Computed values

Nb₅Fe (space group C2/m), on the lattice of Zr5Fe by PBEsol -> mean distance to the nearest neighbour 2.913 Å, mean distance from the Nb site to its first shell of neighbours 3.130 Å
Ru₂PtCuAl₂(110) slab (space group P4/mmm), 6.4 Å film by r²SCAN -> mean distance to the nearest neighbour 2.529 Å, distance between the film's outermost nuclei 4.379 Å, shortest distance between two atoms 2.470 Å
Fe₂Ni₇(0001) slab (space group P3̄1m), 18.1 Å film by r²SCAN -> mean distance to the nearest neighbour 2.454 Å, distance between the film's outermost nuclei 16.06 Å, shortest distance between two atoms 2.436 Å
Mg₂Hg₂SSe₃ (space group P3m1), on the lattice of Cd2Hg2SSe3 by r²SCAN -> mean distance to the nearest neighbour 2.602 Å, mean distance from the Mg site to its 4 nearest neighbours 2.607 Å
ZnLi₃ (space group I4/mmm), on the lattice of ZnAl3 by PBEsol -> mean distance to the nearest neighbour 2.799 Å, mean distance from the Li site to its 12 nearest neighbours 2.817 Å
FeZr2Ga2 (space group P4/mbm), on the lattice of FeTi2Ga2 by r²SCAN -> mean distance to the nearest neighbour 2.488 Å, mean distance from the Zr site to its 6 nearest neighbours 2.654 Å
Zr₂AgAl (space group Pmm2), on the lattice of Zr2AgIn by PBEsol -> mean distance to the nearest neighbour 2.968 Å, mean distance from the Al site to its 12 nearest neighbours 3.053 Å
chalcopyrite zinc tin arsenide (space group I4̄2d), +2.4% uniaxial strain along [110], other dimensions held by HSE06 -> mean distance to the nearest neighbour 2.528 Å, shortest distance from Zn to its first shell of neighbours 2.496 Å, longest distance from Zn to its first shell of neighbours 2.518 Å
CaSc₄Pd₅, (110)-oriented film, about 9 Å thick (on the ordered crystal's own axes), with Ba for the outermost Ca by PBEsol -> mean distance to the nearest neighbour 2.716 Å, height between the outermost atoms 8.549 Å, distance from a replaced site to the nearest atom of the rest of the film 3.315 Å
Rh₂Zn(001) slab (space group I4/mmm), 10.9 Å film by r²SCAN -> mean distance to the nearest neighbour 2.616 Å, distance between the film's outermost nuclei 9.001 Å, shortest distance between two atoms 2.601 Å
KTaN₂(110) slab (space group I4̄2d), 8.2 Å film by HSE06 -> mean distance to the nearest neighbour 2.113 Å, distance between the film's outermost nuclei 6.806 Å, shortest distance between two atoms 1.785 Å
CaBe2Ge2-type YIr₂Si₂, +2.4% uniaxial strain along [001], other dimensions held by r²SCAN -> mean distance to the nearest neighbour 2.568 Å, shortest distance from Si to its first shell of neighbours 2.416 Å, longest distance from Si to its first shell of neighbours 2.437 Å
HfPt₃Pd₄(100) slab (space group Immm), 9.8 Å film by r²SCAN -> mean distance to the nearest neighbour 2.735 Å, distance between the film's outermost nuclei 7.897 Å, shortest distance between two atoms 2.681 Å
TaZn₈(100) slab (space group I4/mmm), 16.3 Å film by r²SCAN -> mean distance to the nearest neighbour 2.586 Å, distance between the film's outermost nuclei 15.04 Å, shortest distance between two atoms 2.537 Å
ZrCoGe(100) slab (space group P4/nmm), 13.3 Å film by r²SCAN -> mean distance to the nearest neighbour 2.470 Å, distance between the film's outermost nuclei 11.79 Å, shortest distance between two atoms 2.317 Å
ScInO(101̄1) slab (space group R3̄m), 5.9 Å film by r²SCAN -> mean distance to the nearest neighbour 2.283 Å, distance between the film's outermost nuclei 4.325 Å, shortest distance between two atoms 2.022 Å
NaAgN₂O₄(100) slab (space group Fdd2), 3.8 Å film by PBEsol -> mean distance to the nearest neighbour 1.499 Å, distance between the film's outermost nuclei 2.871 Å, shortest distance between two atoms 1.243 Å
In3Al2N3P2 (space group R3m), on the lattice of Ga3Al2N3P2 by r²SCAN -> mean distance to the nearest neighbour 1.993 Å, mean distance from the In site to its first shell of neighbours 2.072 Å
Mg₂Nb₂Ti (space group I4/mmm), on the lattice of Mg2Hf2Ti by r²SCAN -> mean distance to the nearest neighbour 2.983 Å, mean distance from the Nb site to its 12 nearest neighbours 3.066 Å
RuSi2 (space group Pnnm), on the lattice of CoSi2 by r²SCAN -> mean distance to the nearest neighbour 2.281 Å, mean distance from the Ru site to its 8 nearest neighbours 2.391 Å
Hf₂S₂TeSe, two-dimensional (2D) nanosheet by r²SCAN -> mean distance to the nearest neighbour 2.611 Å, height between the outermost atoms 3.723 Å, lattice constant a 7.503 Å, lattice constant b 7.504 Å, mean distance from Te to its 3 nearest neighbours 2.899 Å, mean distance from Se to its 3 nearest neighbours 2.679 Å
Zr₂InN MAX phase, +4.5% shear strain between [0001] and [1-100] by r²SCAN -> mean distance to the nearest neighbour 2.454 Å, shortest distance from N to its first shell of neighbours 2.249 Å, longest distance from N to its first shell of neighbours 2.298 Å
Co₄PtPd₄ (space group I4/mmm), on the lattice of Co4PtNi4 by PBEsol -> mean distance to the nearest neighbour 2.369 Å, mean distance from the Pd site to its 12 nearest neighbours 2.512 Å
Ru₃Ir(112̄0) slab (space group P6̄m2), 4.0 Å film by r²SCAN -> mean distance to the nearest neighbour 2.457 Å, distance between the film's outermost nuclei 2.483 Å, shortest distance between two atoms 2.440 Å
Hf₄InC₂As(112̄0) slab (space group P6̄m2), 5.0 Å film by r²SCAN -> mean distance to the nearest neighbour 2.346 Å, distance between the film's outermost nuclei 4.193 Å, shortest distance between two atoms 2.131 Å
InNbO3 (space group R-3), sheet, 4 layers by r2SCAN+rVV10 -> mean distance to the nearest neighbour 2.015 Å, height between the outermost atoms 25.97 Å, mean spacing of the layers 6.978 Å
WPbO₄ (space group P2₁3), on the lattice of WSnO4 by r²SCAN -> mean distance to the nearest neighbour 1.880 Å, mean distance from the Pb site to its 3 nearest neighbours 2.348 Å
HfZrS₃ (space group C2/m), +2.4% uniaxial strain along [100], other dimensions held by r²SCAN -> mean distance to the nearest neighbour 2.538 Å, shortest distance from Zr to its first shell of neighbours 2.570 Å, longest distance from Zr to its first shell of neighbours 2.627 Å
zinc-blende magnesium selenide, +3% biaxial strain in the (001) plane, other dimensions held by HSE06 -> mean distance to the nearest neighbour 2.625 Å, shortest distance from Se to its first shell of neighbours 2.625 Å, longest distance from Se to its first shell of neighbours 2.625 Å
TiMnTe₄ (space group C2/m), +1.6% biaxial strain in the (100) plane, other dimensions held by r2SCAN+rVV10 -> mean distance to the nearest neighbour 2.750 Å, shortest distance from Mn to its first shell of neighbours 2.741 Å, longest distance from Mn to its first shell of neighbours 2.761 Å
CoPtNi₂(100) slab (space group I4/mmm), 5.4 Å film by PBEsol -> mean distance to the nearest neighbour 2.497 Å, distance between the film's outermost nuclei 3.603 Å, shortest distance between two atoms 2.482 Å
Si₈C₂SnGe₅ (space group Fmm2), +2.25% shear strain between [100] and [010] by r²SCAN -> mean distance to the nearest neighbour 2.264 Å, shortest distance from Ge to its first shell of neighbours 2.341 Å, longest distance from Ge to its first shell of neighbours 2.364 Å